First-principles data

With r2SCAN, we obtain for tetragonal V₂KS₂O [P4/mmm] (under biaxial strain of +1.6% in the (001) plane) a volume of 18.6 Å³ per atom. Calculations on Mg2Sc3CrS8 [R-3m] with r2SCAN yield a maximum phonon frequency of 415 cm⁻¹, a maximum ωLO(Γ) of 415 cm⁻¹, a centroid of the phonon DOS of 237 cm⁻¹, a Debye temperature from the mean phonon frequency of 454 K, a largest gap in the phonon spectrum of 0 cm⁻¹ and a zero-point energy of 44.0 meV/atom. With r2SCAN shifted to the HSE06 gap, we obtain for orthorhombic PaCuTlS₃ [Cmcm] a long-wavelength index of refraction of 2.48, a clamped-ion dielectric permittivity ε(∞) of 6.15, a refractive index at 589 nm of 2.66, a long-wavelength birefringence of 0.181, a Δn at 589 nm of 0.255 and a direct-transition absorption onset at α = 1 × 10⁴ cm⁻¹ of 2.30 eV. With r2SCAN, from the optical spectrum, we obtain for cubic perovskite NbBaO₃ [Pm3̄m] an intraband plasma frequency of 4.67 eV. Calculations on hexagonal Al₃Mg₂B₁₀ [P6/mmm] with HSE06 yield a density of states within about 0.4 eV of the Fermi energy of 0.077 states/eV per atom, a modulus of rigidity (Hill average) of 124.6 GPa, a Hill Young's modulus EH of 305.4 GPa, a c11 of 591.2 GPa, a c12 of 89.00 GPa and a c13 of -20.89 GPa. With r2SCAN, we obtain for V6WAl2 [P-31m] a d(log moment)/d(log volume) of 16.1 and a bulk modulus (K) of 149 GPa. With r2SCAN, we obtain for monoclinic In₄Ca₂Si₃Ge [Cm] a calculated band gap of 0.00 eV. With HSE06, we obtain for trigonal Pd₂CoTi₂Si₄ [P3̄m1] a density of states within about 0.2 eV of the Fermi energy of 0.475 states/eV per atom. Calculations on SrNi2Pt3 [P6/mmm] with r2SCAN yield an avg. Im ε_inter for λ from 800 to 2500 nm of 51. Calculations on tetragonal Sn₂Rh [I4/mcm] with r2SCAN yield a D(EF) of 0.39 per eV per atom. Calculations on C8H16CoO12 [P-1] with r2SCAN+U+rVV10 yield a volume of 8.8 Å³ per atom. With r2SCAN, we obtain for monoclinic Ag₂BaSiF₈ [P2/m] an electron effective mass of 0.60 m_0.